crystal & space group & system & method & remark & transition-state energy for splitting N2 in r2SCAN [eV] \\
\hline
lutetium thorium silicide (LuThSi$_2$) & C2/c, no. 15 & (001) slab & r²SCAN & on (001), next to Lu and Th, at a higher saddle than the lowest, with the bond at 1.31 Å & -0.11 \\